Simulation summary

DFT (r2SCAN) run on Zn3Mo2N4 [P63mc] finished: cell volume V = 197.3 Å³, number of atoms in the cell = 18
DFT-PBEsol run on rock-salt calcia [Fm-3m] finished: cell volume V (8 atoms) = 108.4 Å³
SevenNet-0+D3(BJ) (machine-learned potential) run on Cs3AgO [P63/mmc] finished: cell volume V (10 atoms) = 368.1 Å³
PET-OMAD-S (machine-learned potential) run on YSc2P3 [I4/mmm] finished: cell volume V = 234.0 Å³, number of atoms in the cell = 12, volume per atom = 19.50 Å³
rVV10 run on As2Sb2S3 [R-3m] finished: cell volume V (hexagonal axes) = 510.9 Å³, number of atoms in the cell = 21
r2SCAN+rVV10 run on CuMgHg2GaTe5 [C2221] finished: cell volume V (40 atoms) = 1246 Å³
DFT-PBE run on TaNb3N4 [Pmm2] finished: cell volume V (8 atoms) = 88.13 Å³
r2SCAN+rVV10 run on ReCl4 [Cmce] finished: cell volume V = 456.6 Å³, number of formula units Z = 4
DFT-PBEsol run on TiRuPdPt [Pmmm] finished: cell volume V = 56.96 Å³, number of formula units Z = 1, volume per atom = 14.24 Å³
DFT-PBE run on distrontium copper trioxide (Sr2CuO3) [Immm] finished: cell volume V = 182.2 Å³, number of formula units Z = 2
DFT (r2SCAN) run on K3HoV2O8 [P-3m1] finished: cell volume V (Z = 1) = 226.4 Å³
r2SCAN+rVV10 run on yttrium platinum bismuth (YPtBi) [F-43m] finished: cell volume V = 297.4 Å³, number of formula units Z = 4
DFT (r2SCAN) run on In2GaNAs2 [Imm2] finished: cell volume V = 258.8 Å³, number of atoms in the cell = 12
DFT (r2SCAN) run on CeNb2C3 [P-3m1] finished: cell volume V = 76.98 Å³, number of formula units Z = 1, volume per atom = 12.83 Å³
r2SCAN+rVV10 run on Ca3MgP [P21/m] finished: cell volume V (10 atoms) = 301.2 Å³, volume per atom = 30.12 Å³
DFT-PBEsol run on CuIn4Sb4S [R3m] finished: cell volume V (hexagonal axes) = 923.9 Å³, number of formula units Z = 3
SOGGA11 run on Zr4Mo4Al3Ga [Amm2] finished: cell volume V = 440.2 Å³, number of atoms in the cell = 24, volume per atom = 18.34 Å³
PET-OMat-S (machine-learned potential) run on Mg3Rh2Ni [Cmmm] finished: cell volume V (12 atoms) = 177.9 Å³
PET-MAD-S 1.6 (machine-learned potential) run on K4MgCdSn2 [P-6m2] finished: cell volume V (8 atoms) = 288.2 Å³
SevenNet-0 (machine-learned potential) run on KCaTa2O6 [Cmmm] finished: cell volume V = 260.4 Å³, number of atoms in the cell = 20, volume per atom = 13.02 Å³
r2SCAN+D3(BJ) run on Hf3TeSe [Cmcm] finished: cell volume V (Z = 4) = 468.4 Å³
rev-vdW-DF2 run on titanium triselenide (TiSe3) [Pcca] finished: cell volume V = 1056 Å³, number of atoms in the cell = 48, volume per atom = 22.01 Å³
MS-B86bl run on Ca2ZrMnO6 [Fm-3m] (remark: not the ground state) finished: cell volume V = 487.8 Å³, number of atoms in the cell = 40, volume per atom = 12.19 Å³
MACE-MPA-0 (machine-learned potential) run on HfTi2O [Cmmm] finished: cell volume V = 117.1 Å³, number of atoms in the cell = 8